Simulation summary

GePb$_{3}$SiC$_{4}$Sn (space group P1) | PET-OMAD-S (machine-learned potential) | conventional cell volume: 178.4 Å³ | number of formula units Z: 1 | volume per atom: 17.84 Å³
Zr3PbH5 (space group P4/nmm) | r2SCAN | volume of the unit cell (18 atoms): 224.6 Å³ | volume per atom: 12.48 Å³